Computed values

| formula | space group | functional | average linear thermal expansion coefficient at 300 K (HSE06, full QHA) [ppm/K] |
|---|---|---|---|
| CuNaSr | No. 63 | fully quasi-harmonic phonons in HSE06 (with r2SCAN's k-mesh correction) | 39.1 |